DFT results

Crystal; Space group; Method; Result
W₂CO; #156; PET-OMAD-S (machine-learned potential); "cell volume (Z = 1) 47.32 Å³; volume per atom 11.83 Å³"
AuRb₂Cl; #123; r²SCAN; "cell volume 131.0 Å³; number of formula units Z 1"
Ga₈SiGe₃O₄; #5; GGA-PBEsol; "unit-cell volume 539.2 Å³; number of formula units Z 2; volume per atom 16.85 Å³"
Cs₃PO₄; #11; r²SCAN; unit cell volume (16 atoms) 350.2 Å³